DFT results

- Cs<sub>3</sub>Ta<sub>8</sub>Te<sub>4</sub>Se<sub>6</sub>S<sub>6</sub> [P-6m2]: r2SCAN cell volume (27 atoms) 772.2 Å³
- Hf<sub>2</sub>TaGe<sub>2</sub> [P4/mbm]: r2SCAN cell volume (Z = 2) 178.0 Å³
- Cr<sub>2</sub>N [I4<sub>1</sub>/amd]: PBEsol conventional cell volume 111.6 Å³, number of atoms in the cell 12
- SrScAlSe4 [P4/nbm]: MACE-MPA-0 (machine-learned potential) conventional cell volume (14 atoms) 413.7 Å³, volume per atom 29.55 Å³
- Ta<sub>2</sub>CrWN<sub>2</sub> [P4mm]: HSE06 unit-cell volume (6 atoms) 69.50 Å³
- GaAl<sub>6</sub>P<sub>7</sub> [R3m]: PBEsol+D3(BJ) unit-cell volume (hexagonal axes, Z = 3) 837.4 Å³
- CdSrPBr [R3m]: r2SCAN cell volume V (hexagonal axes) 349.5 Å³, number of atoms in the cell 12
- Zn<sub>3</sub>STe<sub>2</sub> [Imm2]: Stillinger-Weber (force field) volume of the conventional unit cell 305.2 Å³, number of formula units Z 2, volume per atom 25.43 Å³
- Ba<sub>2</sub>AuP [Fm-3m]: r2SCAN unit cell volume 489.8 Å³, number of atoms in the cell 16
- BaMg<sub>2</sub>P<sub>2</sub> [P-3m1]: PET-OMat-S+D3(BJ) (machine-learned potential) volume of the conventional unit cell (Z = 1) 122.3 Å³
- Cs2HgF [C2/m]: r2SCAN+rVV10 volume of the unit cell 615.8 Å³, number of formula units Z 4, volume per atom 38.49 Å³
- CoCu<sub>2</sub>Sn [P-6m2]: r2SCAN (remark: not the ground state; doubtful: the run may have ended in a false, metastable or unconverged electronic or spin state) cell volume 65.15 Å³, number of formula units Z 1, volume per atom 16.29 Å³
- Sc2InS4 [Fd-3m]: r2SCAN cell volume 1266 Å³, number of formula units Z 8
- zinc-blende GeC: PBE unit cell volume (8 atoms) 98.38 Å³, volume per atom 12.30 Å³
- Mg<sub>2</sub>HgSTe<sub>2</sub> [Imm2]: PBEsol+D3 unit cell volume 347.4 Å³, number of atoms in the cell 12, volume per atom 28.95 Å³
- SrCaNb<sub>2</sub>O<sub>6</sub> [I-42m]: PBEsol volume of the conventional unit cell (20 atoms) 251.1 Å³
- CuInCl4 [P2/m]: PET-OMAD-S+D3(BJ) (machine-learned potential) volume of the unit cell (6 atoms) 126.5 Å³
- CdHg<sub>3</sub>Te<sub>4</sub> [P-43m]: optB88-vdW volume of the unit cell (8 atoms) 298.0 Å³
- Be<sub>2</sub>SiO<sub>4</sub> [Imma]: r2SCAN volume of the conventional unit cell (28 atoms) 199.9 Å³
- Co<sub>2</sub>NiAl<sub>2</sub> [R3m]: r2SCAN unit-cell volume (hexagonal axes, 15 atoms) 174.6 Å³
- HfCo2B2 [I4/mmm]: GAM unit cell volume 97.97 Å³, number of formula units Z 2
- In<sub>2</sub>Ga<sub>2</sub>As<sub>3</sub>Sb [P3m1]: GFN1-xTB (tight binding) unit cell volume 212.7 Å³, number of atoms in the cell 8, volume per atom 26.59 Å³
- rock-salt ScBi [Fm-3m]: PBEsol unit cell volume 209.7 Å³, number of atoms in the cell 8
- CoMnAs<sub>2</sub> [Pmn2<sub>1</sub>]: MACE-MPA-0 (machine-learned potential) cell volume (8 atoms) 114.1 Å³, volume per atom 14.27 Å³